Calculated properties

rhombohedral Mo3 V2 (R-3m) | GGA-PBEsol | volume of the unit cell (hexagonal axes): 214.7 Å³ | number of atoms in the cell: 15
tetragonal F4 K1 Na1 Ni1 (I4mm) | GGA-PBEsol | unit-cell volume: 193.6 Å³ | number of formula units Z: 2
rhombohedral Hf1 N3 Ta1 (R-3) | r²SCANh | volume of the unit cell (hexagonal axes): 359.4 Å³ | number of formula units Z: 6
tetragonal Al4 Ge1 Pt1 (P4/mmm) | HSE12s | unit cell volume (Z = 1): 106.6 Å³
LuBiO3 (Pna21) | r²SCAN | unit cell volume (Z = 4): 296.2 Å³ | volume per atom: 14.81 Å³
tetragonal Co1 Cu8 (I4/mmm) | r²SCAN | unit cell volume (18 atoms): 206.7 Å³
tetragonal Cd1 K2 Si1 Te4 (I-42m) | HSE06 | cell volume V (16 atoms): 543.9 Å³
SnSSe (Imma) | PET-MAD-S 1.6 (machine-learned potential) | unit cell volume: 606.4 Å³ | number of atoms in the cell: 24
tetragonal Nb1 Tc1 Zr1 (I4mm) | r²SCAN | cell volume: 107.6 Å³ | number of formula units Z: 2
monoclinic Ge1 Si1 Ta1 Ti1 (Cm) | GGA-PBE | unit cell volume: 128.5 Å³ | number of atoms in the cell: 8
trigonal Bi1 Ge1 Li1 Te3 (P3m1) | PET-OMat-S (machine-learned potential) | volume of the conventional unit cell (Z = 1): 176.1 Å³
monoclinic K2 Np1 S4 Tl1 (P2/m) | r²SCAN+rVV10 | unit cell volume: 219.0 Å³ | number of atoms in the cell: 8 | volume per atom: 27.38 Å³
rhombohedral Ag1 Al1 S2 (R3m) | PET-OMAD-S (machine-learned potential) | unit-cell volume (hexagonal axes, Z = 3): 215.6 Å³
tetragonal In1 N3 Sc2 (I4/mmm) | PET-MAD-S 1.6 (machine-learned potential) | volume of the conventional unit cell (12 atoms): 141.1 Å³
trigonal Be1 Se3 Zn2 (P3m1) | PET-OMAD-S+D3(BJ) (machine-learned potential) | volume of the conventional unit cell (6 atoms): 119.3 Å³
TbNiSn4 (Cmmm) | GGA-PBE | unit cell volume: 568.8 Å³ | number of atoms in the cell: 24
orthorhombic Cr5 Fe3 (Cmmm) | r²SCAN | unit cell volume (Z = 2): 201.8 Å³ | volume per atom: 12.61 Å³
cubic spinel CaFe<sub>2</sub>O<sub>4</sub> | r²SCAN+U | unit cell volume (Z = 8): 683.2 Å³ | volume per atom: 12.20 Å³
orthorhombic Ag1 Ca1 F5 Sr1 (Cmcm) | r²SCAN | unit-cell volume: 2331 Å³ | number of formula units Z: 20
orthorhombic Mo1 N1 Zr2 (Immm) | GGA-PBEsol | volume of the conventional unit cell: 129.6 Å³ | number of formula units Z: 2
LaNi2Ga (Pmma) | r²SCAN | volume of the conventional unit cell (8 atoms): 141.5 Å³
trigonal Bi1 O6 Sb1 Sr1 (P312) | r²SCAN | unit cell volume (9 atoms): 137.5 Å³
monoclinic Au1 Li1 Pb1 Te2 (P2/c) | r²SCAN | cell volume V: 299.7 Å³ | number of formula units Z: 2 | volume per atom: 29.97 Å³
10H-ZnS | r²SCAN | conventional cell volume: 391.0 Å³ | number of formula units Z: 10
monoclinic La2 Mn1 O6 V1 (P2<sub>1</sub>/c) | r²SCAN | unit cell volume (20 atoms): 246.6 Å³
orthorhombic O8 Sn3 V1 (Immm) | HSE06 | volume of the conventional unit cell: 274.2 Å³ | number of formula units Z: 2 | volume per atom: 11.43 Å³
monoclinic Mo1 O6 Sr3 (P2<sub>1</sub>/c) | r²SCAN | cell volume: 295.5 Å³ | number of formula units Z: 2
Ruddlesden–Popper Sr<sub>3</sub>V<sub>2</sub>O<sub>7</sub> (I4/mmm) | HSE06 | unit cell volume: 299.5 Å³ | number of atoms in the cell: 24 | volume per atom: 12.48 Å³
rhombohedral Hg1 O6 Sn2 Sr1 (R32) | r²SCAN | cell volume V (hexagonal axes, Z = 3): 388.5 Å³
trigonal Cu6 Pd8 Ta1 (P-31m) | r²SCAN | unit cell volume: 207.8 Å³ | number of formula units Z: 1
BaF2 (P63/mmc) | PET-MAD-S 1.6 (machine-learned potential) | cell volume (6 atoms): 101.2 Å³ | volume per atom: 16.87 Å³
tetragonal Fe2 Nb1 Ti3 (P4/mmm) | r²SCAN | volume of the unit cell: 87.30 Å³ | number of formula units Z: 1